First-principles data

r2SCAN predicts that intermetallic Ni$_2$Ir (space group I4/mmm, no. 139) has a magnetisation of 0.73 T and a spin polarisation at Fermi level of -37 %.
r2SCAN predicts that Cu2Sb-type manganese aluminum germanide has a magnetisation of 0.62 T and a spin polarisation at Fermi level of 45 %. When it is measured, the saturation magnetisation is 0.369 T (tetragonal, single crystal, 298 K, magnetization curves).
r2SCAN gives Zr3Mn2Pd (space group P4/mmm) a magnetisation of 0.47 T and a spin polarisation at Fermi level of -6 %.
r2SCAN gives intermetallic Ta$_2$NbFe$_8$Ga (space group P3m1, no. 156) a magnetisation of 1.17 T and a spin polarisation at Fermi level of 19 %.
r2SCAN+U predicts that Zn$_2$CoPoO$_6$ (space group C2/c, no. 15) has a magnetisation of 0.29 T.
r2SCAN predicts that CoPd9Cu2 (space group P4/mmm) has a magnetisation of 0.29 T and a spin polarisation at Fermi level of -26 %.
r2SCAN+U gives CrPaRuO$_6$ (chromium protactinium ruthenium oxide) (space group P$\bar{3}$1c, no. 163) a magnetisation of 0.11 T.
r2SCAN gives intermetallic Nb$_2$MnCo$_9$ (space group P4/mmm, no. 123) a magnetisation of 1.07 T and a spin polarisation at Fermi level of -70 %.
r2SCAN gives intermetallic Pd$_{12}$CuAu$_3$ (space group P4/mmm, no. 123) a magnetisation of 0.11 T and a spin polarisation at Fermi level of -24 %.
r2SCAN predicts that intermetallic Mg$_2$Ni (space group I4/mmm, no. 139) has a magnetisation of 0.078 T and a spin polarisation at Fermi level of -9 %.
r2SCAN gives intermetallic VPd$_6$Au$_3$ (space group P2$_1$/m, no. 11) a magnetisation of 0.12 T and a spin polarisation at Fermi level of 40 %.
r2SCAN+U predicts that Rb$_3$U$_2$O$_7$ (rubidium uranium oxide) (space group Cmcm, no. 63) has a magnetisation of 0.054 T.
r2SCAN gives Sc2CoPt (space group P4/mmm) a magnetisation of 0.13 T and a spin polarisation at Fermi level of 53 %.
r2SCAN+rVV10 predicts that CeSbOS$_2$ (space group P2$_1$/m, no. 11) has a magnetisation of 0.092 T and a spin polarisation at Fermi level of 88 %.
r2SCAN+rVV10 gives Na$_4$Ce$_3$PaSe$_8$ (sodium cerium protactinium selenide) (space group R$\bar{3}$m, no. 166) a magnetisation of 0.13 T and a spin polarisation at Fermi level of 99 %.
r2SCAN gives Tl$_2$CrPuS$_4$ (thallium chromium plutonium sulfide) (space group P2/m, no. 10) a magnetisation of 0.48 T and a spin polarisation at Fermi level of 100 %.
r2SCAN gives EuZn2PN4 (space group I-42m) a magnetisation of 0.75 T and a spin polarisation at Fermi level of 99 %.
r2SCAN gives intermetallic NbWNi$_{14}$ (space group P4/mmm, no. 123) a magnetisation of 0.25 T and a spin polarisation at Fermi level of -81 %.
r2SCAN+rVV10 predicts that intermetallic Ca$_6$PtBi$_2$ (space group P$\bar{6}$2m, no. 189) has a magnetisation of 0.033 T and a spin polarisation at Fermi level of -70 %.
r2SCAN predicts that intermetallic BaMg$_2$Ni$_9$ (space group R$\bar{3}$m, no. 166) has a magnetisation of 0.27 T and a spin polarisation at Fermi level of -48 %.
r2SCAN+U predicts that K$_2$NiRh$_3$F$_{12}$ (potassium nickel rhodium fluoride) (space group R$\bar{3}$m, no. 166) has a magnetisation of 0.041 T and a spin polarisation at Fermi level of -100 %.
r2SCAN gives intermetallic Y$_4$IrIn (space group F$\bar{4}$3m, no. 216) a magnetisation of 0.018 T and a spin polarisation at Fermi level of -3 %.
r2SCAN+U gives AlV$_3$O$_6$ (aluminum vanadium oxide) (space group C2, no. 5) a magnetisation of 0.22 T.
r2SCAN+U gives KNa$_2$Ni$_2$O$_4$ (potassium sodium nickel oxide) (space group P2$_1$/c, no. 14) a magnetisation of 0.093 T.